Computed values

| Crystal | Symmetry | Case | Method | HSE06 Boltzmann-transport mean phonon thermal conductivity at 300 K with mass substitution on one element [W/m·K] | Maximum directional κ_lat at T = 300 K from the phonon BTE with HSE06 force constants and an artificial mass for one element [W/m·K] | Smallest principal value of the HSE06 BTE lattice thermal conductivity tensor at 300 K with the mass of one element artificially altered [W/m·K] | Ratio of maximum to minimum directional lattice thermal conductivity at 300 K from the Boltzmann transport equation with HSE06 and a modified atomic mass for one element | Mean lattice thermal conductivity κl at 300 K from HSE06 Boltzmann transport, with all elements monoisotopic and one assigned a different mass [W/m·K] | Mean frequency-normalised phonon broadening at 300 K from HSE06 Boltzmann transport with one element's atomic mass artificially changed [%] |
|---|---|---|---|---|---|---|---|---|---|
| MgHg4Te5 | I-4 | temperature: 300, mass of: Mg, mass: 200.6 | Boltzmann equation in the hybrid HSE06, with Mg's mass set to 200.6 | 1.22 | 1.26 | 1.15 | 1.09 | 1.23 | 4.59 |